Calculated properties

crystal  symmetry  functional  correlation contribution to the cohesive energy [eV per atom]
NaLiCdO$_2$  P3m1  derived from AFQMC on cohesion (with the RPA's size correction)  1.53